First-principles data

* LiV2F6 (space group P42/mnm): r²SCANh total magnetic moment 5.00 μB per formula unit
* NiSc2IrO6 (space group P21/c): r²SCAN+U total spin moment 1.0 μB per formula unit
* molybdenum chromium nitride (Mo5CrN6) (space group C2/m, monoclinic): PBEsol+SOC (remark: another spin order may be lower) total spin moment per formula unit 3.10 μB
* sodium manganese cobalt oxide (NaMn4Co3O12) (space group Im-3, cubic): PBE+U (remark: another spin order may be lower) magnetic moment per formula unit 20.0 μB
* As2FeGaO6 (space group R3m, rhombohedral): DFT-PBE (remark: not the ground state) magnetic moment 5.0 μB/formula unit
* InTi2(PO4)3 (space group R-3c): hybrid DFT (HSE06) net moment per formula unit 0.00 μB
* copper chromium sulfide (CuCr2S4) (space group Fd-3m, cubic): DFT-PBEsol magnetic moment 5.0 μB per formula unit
* Ni-Pd-Cu-Zn compound Ni2Pd4CuZn (space group I4/mmm, tetragonal): DFT (r2SCAN) (remark: the magnetic order is undecided) magnetic moment 2.59 μB per formula unit
* CaHf4N6 (space group Cmcm): hybrid DFT (HSE06) total magnetic moment 0.00 μB/formula unit
* SnAs2 (space group Pnma): DFT (r2SCAN) total spin moment per formula unit 0.00 μB
* rock-salt BaTe (space group Fm-3m, cubic): r²SCAN+rVV10 magnetic moment 0.00 μB per formula unit
* CsAg2PSe3S (space group Ama2, orthorhombic): DFT (r2SCAN) net moment 0.00 μB/formula unit